First-principles data

Within DFT-r2SCAN, MgAgAs-type NiErSb (remark: other calculations of this phase find no net moment) is found to have a magnetic moment of 3.00 μB/formula unit.

Al2Mo4O9 (P-3) was studied in r²SCAN+U, where its magnetic moment equals 0.00 μB/formula unit.

BiGaTeO6 (P-31c) was studied in DFT-r2SCAN, where its magnetic moment equals 0.00 μB/formula unit.

RhPd3 (Pmmm) was studied in HSE12s (remark: doubtful; another spin order may be lower), where its magnetic moment equals 2.97 μB/formula unit.

Within DFT-HSE06, Ni2PdCu3Fe6 (P4/mmm) (remark: another spin order may be lower) is found to have a magnetic moment of 20.16 μB/formula unit.

Within DFT-r2SCAN, calcium thiosilicate (P21/m) is found to have a magnetic moment of 0.00 μB/formula unit.

Within DFT-HSE06, Al3FeZr2 (P63/mmc) (remark: not the ground state; doubtful) is found to have a magnetic moment of 3.50 μB/formula unit.

Within DFT-r2SCAN, Pd2NpGe2 (I4/mmm) is found to have a magnetic moment of 0.00 μB/formula unit.